Simulation summary

Within PET-OMat-S (machine-learned potential), Mg4Bi [P-3m1] is found to have a bulk modulus B$_0$ of 40 GPa. Hf$_3$Pd$_2$Ga$_4$ [C2/m] was studied in r2SCAN, where its formation enthalpy equals -0.63 eV atom⁻¹. Within r2SCAN, SrAuSi [P-6m2] is found to have a second-order elastic constant C$_{11}$ of 133 GPa, a second-order elastic constant C$_{12}$ of 61.9 GPa, a second-order elastic constant C$_{13}$ of 44.7 GPa, a second-order elastic constant C$_{33}$ of 75.8 GPa and a second-order elastic constant C$_{44}$ of 30.7 GPa. Sc$_6$Pt$_{13}$In$_4$ [Im-3m] was studied in r2SCAN, where its absolute value of eQV_zz/h at the indium nucleus equals 375 MHz and its highest zero-field quadrupole resonance frequency of the In nuclei equals 62.5 MHz. The (211) surface of Ni2B [I4/mcm] (ending in B over Ni) was studied in r2SCAN, where its scalar surface stress ½ Tr f (positive if tensile) equals 3.4 N/m. Within Boltzmann equation in r2SCAN+U, Na$_4$CuO$_3$ [Cc] is found to have a coherence fraction κ$_C$/κ$_L$ at 300 K (r2SCAN+U, BTE) of 51.00 % and an average frequency-normalised phonon broadening at 300 K from r2SCAN+U Boltzmann transport calculations of 7.30 %. Within r2SCAN, Sr$_2$Zn$_2$O$_2$TeS [P3m1] is found to have a total (electronic + ionic) dielectric constant of 11.0. TiTaO$_4$ [Pc] was studied in r2SCAN+U, where its K/G equals 2.55, its longitudinal wave velocity equals 6.61 km/s, its transverse sound velocity equals 3.36 km/s, its average sound speed v$_{avg}$ equals 3.76 km/s, its θ$_D$ equals 499 K and its κ$_{min}$ equals 1.5 W m⁻¹ K⁻¹. MnPt$_4$CuGa$_2$ [P4/mmm] was studied in r2SCAN, where its Mn 3d PDOS at E$_F$ (states/eV/Mn atom) equals 0.27, its Pt 5d PDOS at E$_F$ (states/eV/Pt atom) equals 0.24, its Cu 3d PDOS at E$_F$ (states/eV/Cu atom) equals 0.14, its Ga 4s PDOS at E$_F$ (states/eV/Ga atom) equals 0.066 and its Ga 4p PDOS at E$_F$ (states/eV/Ga atom) equals 0.26. Within r2SCAN+U, K2NiF4-type Pr$_2$NiO$_4$ is found to have a maximum atomic-sphere spin moment excluding 4f moments of 1.59 μB. Within r2SCAN+SOC, holes in the valence band of orthorhombic diantimony trioxide [Pccn] is found to have a maximum PF/τ at 300 K of 4.9 ×10¹⁰ W/(m K² s), a maximum PF/τ at 600 K of 15 ×10¹⁰ W/(m K² s) and a maximum PF/τ at 900 K of 26 ×10¹⁰ W/(m K² s). ordered In$_{0.25}$Al$_{0.75}$Sb [Pmn2$_1$] was studied in HSE06+D3, where its formation enthalpy equals -0.16 eV atom⁻¹. NbW$_4$Mo [Amm2] was studied in PBEsol (remark: doubtful: it relaxed to a cell whose proportions differ from the given one's by over 8%), where its near-Fermi-level density of states (DOS, window half-width ≈ 0.4 eV) equals 0.454 states/eV per atom. NH4Fe3(SO4)2(OH)6 [C2] was studied in HSE06, where its highest Fe on-site moment magnitude within atom-centered spheres equals 4.07 μB. Fe$_2$O(AsO$_4$) [C2/m] was studied in r2SCAN+U, where its energy of the lowest non-altermagnetic order relative to the lowest altermagnetic order equals -18.9 meV per magnetic atom. Within TPSS, ordered ScIn$_{0.5}$Ga$_{0.5}$O$_3$ [R3] (R3 ordered phase, 67% dissimilar pairs) is found to have a calculated band gap of 3.69 eV.